{"formula": "ZrS2", "sg": "Fd-3m", "xc": "PBEsol", "unit-cell volume (48 atoms) [Å³]": 1091}
{"formula": "Hf3Sn", "sg": "P63/mmc", "xc": "HSE06", "volume of the unit cell (8 atoms) [Å³]": 173.0}
{"formula": "Sc2Ni3Pt", "sg": "R-3m", "xc": "SevenNet-l3i5 (machine-learned potential)", "unit-cell volume (hexagonal axes) [Å³]": 264.2, "number of formula units Z": 3}
{"formula": "HfTe2", "sg": "P63mc", "xc": "r²SCAN+rVV10", "unit-cell volume [Å³]": 188.2, "number of atoms in the cell": 6}
{"formula": "Co3Ag2Cu", "sg": "P3m1", "xc": "PBE", "cell volume [Å³]": 162.1, "number of formula units Z": 2, "volume per atom [Å³]": 13.51}
{"formula": "SrInRuO5", "sg": "P2_12_12_1", "xc": "r²SCAN+rVV10", "unit cell volume (32 atoms) [Å³]": 402.2}
{"formula": "Ge2SbAsTe5", "sg": "P3m1", "xc": "r²SCAN+D4", "unit cell volume [Å³]": 258.2, "number of atoms in the cell": 9, "volume per atom [Å³]": 28.69}
{"formula": "SrB4O7", "sg": "Pmn21", "xc": "vdW-DF3-opt2", "unit cell volume [Å³]": 201.6, "number of formula units Z": 2}
{"formula": "AgZn2AlO4", "sg": "I-42m", "xc": "r2SCAN", "unit cell volume [Å³]": 194.1, "number of atoms in the cell": 16}
{"formula": "CsSmZnTe3", "sg": "Cmcm", "xc": "PBE", "unit-cell volume (24 atoms) [Å³]": 927.1}
{"formula": "Sn", "sg": "P63/mmc", "xc": "r2SCAN", "volume of the conventional unit cell (8 atoms) [Å³]": 282.8, "volume per atom [Å³]": 35.34}
{"formula": "KLuW2O8", "sg": "C2/c", "xc": "r²SCAN+D4", "unit-cell volume (Z = 4) [Å³]": 611.5}
{"formula": "Zr6C3O2", "sg": "C2/m", "xc": "r2SCAN", "volume of the conventional unit cell [Å³]": 303.1, "number of atoms in the cell": 22}
{"formula": "Ni24Zn8N7", "sg": "Pm-3m", "xc": "r2SCAN", "cell volume V [Å³]": 406.0, "number of atoms in the cell": 39}
{"formula": "Ba2Sr2P2O", "sg": "I4/mmm", "xc": "HSE06", "unit cell volume [Å³]": 397.5, "number of formula units Z": 2}
{"formula": "Ta3Fe5B2", "sg": "P4/mbm", "xc": "PBE", "unit-cell volume [Å³]": 228.8, "number of formula units Z": 2, "volume per atom [Å³]": 11.44}
{"formula": "C14H14N4O3S", "sg": "P2_1", "xc": "r²SCAN+rVV10", "cell volume [Å³]": 671.0, "number of formula units Z": 2}
{"formula": "BeZn4SeTe4", "sg": "Imm2", "xc": "PBEsol", "cell volume [Å³]": 509.7, "number of atoms in the cell": 20}
{"formula": "Ge5SSe3Te", "sg": "I4mm", "xc": "MACE-MPA-0 (machine-learned potential)", "volume of the unit cell [Å³]": 472.4, "number of atoms in the cell": 20}
{"formula": "Cu2HgGeS2Te2", "sg": "C2", "xc": "MACE-MPA-0 (machine-learned potential)", "conventional cell volume (Z = 2) [Å³]": 399.4}
{"formula": "Au2Ni3Sb2", "sg": "Cm", "xc": "LDA", "conventional cell volume (Z = 2) [Å³]": 223.1}
{"formula": "MgHfO3", "sg": "R3c", "xc": "r²SCAN0", "unit cell volume (hexagonal axes, Z = 6) [Å³]": 336.3, "volume per atom [Å³]": 11.21}
{"formula": "RuRh3", "sg": "Cmmm", "xc": "vdW-DF2", "unit-cell volume (Z = 2) [Å³]": 122.7}
{"formula": "Ag2Ba3O4Br", "sg": "P4/mmm", "xc": "r²SCAN+rVV10", "cell volume (10 atoms) [Å³]": 207.2, "volume per atom [Å³]": 20.72}
{"formula": "Ba2OTe", "sg": "P4/nmm", "xc": "r²SCAN+rVV10", "unit-cell volume [Å³]": 253.6, "number of atoms in the cell": 8}
{"formula": "Hg3Be2Se4Te", "sg": "R3m", "xc": "r2SCAN", "volume of the conventional unit cell (hexagonal axes) [Å³]": 766.2, "number of atoms in the cell": 30}
{"formula": "TlSr7Mg16O24", "sg": "Fmmm", "xc": "r2SCAN", "volume of the conventional unit cell [Å³]": 2348, "number of atoms in the cell": 192}
{"formula": "CeCu2Si2", "sg": "I4/mmm", "xc": "r2SCAN", "cell volume V [Å³]": 164.0, "number of formula units Z": 2}
{"formula": "Co3Ge", "sg": "I4/mmm", "xc": "r²SCAN+rVV10", "volume of the unit cell [Å³]": 88.70, "number of formula units Z": 2, "volume per atom [Å³]": 11.09}
{"formula": "Zr4GaSi", "sg": "I422", "xc": "HISS", "unit cell volume (Z = 2) [Å³]": 237.9}
{"formula": "MgAl2S4", "sg": "I-42m", "xc": "r2SCAN", "unit-cell volume [Å³]": 304.8, "number of formula units Z": 2}
{"formula": "PbAl2HfO6", "sg": "Amm2", "xc": "r²SCAN+rVV10", "cell volume V (20 atoms) [Å³]": 220.2}